Computed values

1. WV4 (space group I4/m): PBEsol+DMFT electronic heat capacity coefficient γ 20.220 mJ/(mol K²)
2. Ir3RuCu2 (space group P4mm): PBEsol+DMFT electronic heat capacity coefficient γ 10.560 mJ/(mol K²)
3. ZrNb₂Al₄ (space group I4/mmm): PBEsol+DMFT electronic heat capacity coefficient γ 3.045 mJ/(mol K²)
4. D0a TaNi₃, -2% axial strain in the [100] direction: PBEsol+DMFT electronic heat capacity coefficient γ 6.580 mJ/(mol K²)
5. MgZrPd2 (space group P4/mmm): PBEsol+DMFT electronic heat capacity coefficient γ 6.680 mJ/(mol K²)
6. 1T-vanadium diselenide (VSe2): PBEsol+DMFT electronic heat capacity coefficient γ 12.288 mJ/(mol K²)
7. BaCu₃O₄ (space group Cmmm), +1.5% axial strain in the [001] direction: PBEsol+DMFT electronic heat capacity coefficient γ 24.104 mJ/(mol K²)
8. V₈Cd (space group I4/mmm): PBEsol+DMFT electronic heat capacity coefficient γ 38.421 mJ/(mol K²)
9. CrRu₂Ga (space group Fm3̄m): PBEsol+DMFT electronic heat capacity coefficient γ 20.064 mJ/(mol K²)
10. TiCoNi₂Al₂ (space group Cmmm): PBEsol+DMFT electronic heat capacity coefficient γ 8.250 mJ/(mol K²)
11. Fe₂Co₃, slab cut parallel to the (0001) plane, thickness ≈ 10 Å, indexed as {111} in the underlying cubic cell, Ni substituted for the outermost Fe: PBEsol+DMFT electronic heat capacity coefficient γ 55.75 mJ/(mol K²)
12. Zr₂PtPdGa₂ (space group P6̄m2): PBEsol+DMFT electronic heat capacity coefficient γ 8.028 mJ/(mol K²)
13. Sc₂RuNi (space group P4/mmm), at p = 20 GPa: PBEsol+DMFT electronic heat capacity coefficient γ 3.456 mJ/(mol K²)
14. Lu3Co2Zn (space group P4/mmm): PBEsol+DMFT electronic heat capacity coefficient γ 15.012 mJ/(mol K²)
15. LaNb₂Si₂C (space group P4/mmm): PBEsol+DMFT electronic heat capacity coefficient γ 7.746 mJ/(mol K²)
16. Ti₂Sn (space group I4/mmm): PBEsol+DMFT electronic heat capacity coefficient γ 9.897 mJ/(mol K²)
17. TiAlIr₂Co₄ (space group Pmm2): PBEsol+DMFT electronic heat capacity coefficient γ 48.160 mJ/(mol K²)
18. Ni₂CuSn₄(0001) (space group R3̄m), slab thickness = 8.6 Å: PBEsol+DMFT electronic heat capacity coefficient γ 12.831 mJ/(mol K²)
19. RuPd₃Ge₂Si₂ (space group P4mm), under biaxial strain of +0.75% in the (001) plane: PBEsol+DMFT electronic heat capacity coefficient γ 18.440 mJ/(mol K²)
20. Ti₂FeAuCo₂Al₂ (space group P4̄m2), under biaxial strain of -0.75% in the (001) plane: PBEsol+DMFT electronic heat capacity coefficient γ 19.376 mJ/(mol K²)
21. TiAl3-type VPt₃: PBEsol+DMFT electronic heat capacity coefficient γ 17.040 mJ/(mol K²)
22. HfNiCuAl (space group P3̄m1): PBEsol+DMFT electronic heat capacity coefficient γ 5.128 mJ/(mol K²)
23. TaRh₂(001) (space group Pnma), slab thickness = 4.1 Å: PBEsol+DMFT electronic heat capacity coefficient γ 4.584 mJ/(mol K²)
24. ErV2Ga4 (space group I4/mmm): PBEsol+DMFT electronic heat capacity coefficient γ 10.801 mJ/(mol K²)
25. CoAlSn (space group I4mm): PBEsol+DMFT electronic heat capacity coefficient γ 3.948 mJ/(mol K²)
26. Mg₂Co₃Ga(101̄0) (space group P6₃/mmc), slab thickness = 4.2 Å: PBEsol+DMFT electronic heat capacity coefficient γ 83.28 mJ/(mol K²)
27. CrCo5, (100) film, about 7 Å thick ({110} on the underlying cubic axes), with Fe for the outermost Co: PBEsol+DMFT electronic heat capacity coefficient γ 90.30 mJ/(mol K²)
28. Lu₄NbV₃Si₄ (space group I4̄2m): PBEsol+DMFT electronic heat capacity coefficient γ 45.52 mJ/(mol K²)
29. PtNi₂Cu₃(112̄0) (space group P6̄m2), slab thickness = 5.2 Å: PBEsol+DMFT electronic heat capacity coefficient γ 34.962 mJ/(mol K²)
30. Sc₃Ni₂Al (space group P4/mmm): PBEsol+DMFT electronic heat capacity coefficient γ 10.620 mJ/(mol K²)
31. CaIrFeP2 (space group I-4m2): PBEsol+DMFT electronic heat capacity coefficient γ 5.755 mJ/(mol K²)
32. Zr₃NbCN₃ (space group Amm2): PBEsol+DMFT electronic heat capacity coefficient γ 6.160 mJ/(mol K²)